First-principles data

formula  space group  case  method  computed minimum direct band gap [eV]  expt.
CdRbSbBr₃Cl₃  P1  uniaxial strain ε = +1.6% along [100]  DFT (PBEsol)  3.131  -
Al₃In₂N₅  R3̄m  uniaxial ε_[112̄0] = +2%, ε⊥ = 0  SCAN+rVV10  2.667  -
PbCdF₆  R3̄  biaxially strained by +3% in the (0001) plane, cell otherwise fixed  DFT (PBEsol)  2.273  -
Ag₃CuBa₂O₄  C2/m  +2.4% (001) biaxial strain  DFT (r2SCAN)  1.859  -
rock-salt CaO  Fm-3m  at 12 GPa  hybrid DFT (HSE06)  5.678  CaO (NaCl type, Fm-3m) at ambient pressure: smallest direct gap 6.88 eV (single crystal, 2 K, direct gap at X point)
IrNaK₂H₆  Fm3̄m  -  HISS  4.547  -
(112̄0) CaMg₂PBi surface  P3m1  6.7 Å thin film  DFT (r2SCAN)  1.070  -
LaBN2  R-3m  -0.75% biaxial strain in the (10-10) plane  hybrid DFT (HSE06)  4.250  -